Computed values

compound & symmetry & case & method & phonon entropy S$_{ph}$ (1200 K, SCPH, PBEsol-corrected machine-learning force field) [J/(mol K)] \\
\hline
Ba$_{3}$O$_{2}$Te & I4/mmm, #139 & temperature: 1200 & self-consistent phonons (a learned potential corrected by PBEsol, on DFT's structure as the potential relaxed it when warm) & 447.0 \\